1. GaOF (P41212): r2SCAN shifted to the HSE06 gap n∞ 1.66, electronic dielectric constant 2.75, index of refraction n for 589 nm light 1.67, optical anisotropy Δn in the long-wavelength limit 0.048, birefringence Δn at 589 nm 0.049, Abbe number 60
2. NiLi2O3 (C2/m, No. 12): r2SCAN+U shifted to the HSE06 gap n∞ 2.53, electronic dielectric constant 6.40, index of refraction n for 589 nm light 2.77, optical anisotropy Δn in the long-wavelength limit 0.229, birefringence Δn at 589 nm 0.297, Abbe number 7.8
3. FeYbTeO6 (P-31c, No. 163): r2SCAN+U shifted to the HSE06 gap n∞ 1.88, electronic dielectric constant 3.54, index of refraction n for 589 nm light 1.91, optical anisotropy Δn in the long-wavelength limit 0.047, birefringence Δn at 589 nm 0.044, Abbe number 35
4. CsRbNaAs (P63mc): r2SCAN+rVV10 shifted to the HSE06 gap n∞ 2.61, electronic dielectric constant 6.79, index of refraction n for 589 nm light 3.24, optical anisotropy Δn in the long-wavelength limit 0.080, birefringence Δn at 589 nm 0.143, direct absorption edge (α = 1 μm⁻¹) 1.10 eV
5. BiCdIrO6 (P-31c): r2SCAN shifted to the HSE06 gap n∞ 4.33, electronic dielectric constant 18.7, index of refraction n for 589 nm light 2.93, optical anisotropy Δn in the long-wavelength limit 2.161, birefringence Δn at 589 nm 0.319, direct absorption edge (α = 1 μm⁻¹) 0.89 eV
6. BeRb2Cs2Sb2 (R-3m, No. 166): r2SCAN+rVV10 shifted to the HSE06 gap n∞ 2.26, electronic dielectric constant 5.13, index of refraction n for 589 nm light 2.74, optical anisotropy Δn in the long-wavelength limit 0.282, birefringence Δn at 589 nm 0.669, direct absorption edge (α = 1 μm⁻¹) 2.24 eV
7. Ba3Si2As4 (C2/c, No. 15): r2SCAN+rVV10 shifted to the HSE06 gap n∞ 2.96, electronic dielectric constant 8.77, index of refraction n for 589 nm light 3.51, optical anisotropy Δn in the long-wavelength limit 0.201, birefringence Δn at 589 nm 0.140, direct absorption edge (α = 1 μm⁻¹) 1.62 eV
8. InCuLa2S5 (Pnma, No. 62): r2SCAN shifted to the HSE06 gap n∞ 2.74, electronic dielectric constant 7.53, index of refraction n for 589 nm light 3.13, optical anisotropy Δn in the long-wavelength limit 0.030, birefringence Δn at 589 nm 0.251, direct absorption edge (α = 1 μm⁻¹) 2.07 eV
9. C14H13ClO4 (P-1, No. 2): r2SCAN+rVV10 shifted to the HSE06 gap n∞ 1.73, electronic dielectric constant 3.01, index of refraction n for 589 nm light 1.77, optical anisotropy Δn in the long-wavelength limit 0.254, birefringence Δn at 589 nm 0.289, Abbe number 24
10. K3Na3CuBr8 (C2/m): r2SCAN+rVV10 shifted to the HSE06 gap n∞ 1.70, electronic dielectric constant 2.87, index of refraction n for 589 nm light 1.77, optical anisotropy Δn in the long-wavelength limit 0.027, birefringence Δn at 589 nm 0.047, direct absorption edge (α = 1 μm⁻¹) 2.41 eV
11. Ba3NpN4 (Pmn21): r2SCAN shifted to the HSE06 gap n∞ 2.54, electronic dielectric constant 6.45, index of refraction n for 589 nm light 2.84, optical anisotropy Δn in the long-wavelength limit 0.125, birefringence Δn at 589 nm 0.131, direct absorption edge (α = 1 μm⁻¹) 2.18 eV
12. Bi4B6O15 (C2/c, No. 15): r2SCAN shifted to the HSE06 gap with spin–orbit coupling n∞ 2.18, electronic dielectric constant 4.74, index of refraction n for 589 nm light 2.25, optical anisotropy Δn in the long-wavelength limit 0.015, birefringence Δn at 589 nm 0.018, Abbe number 21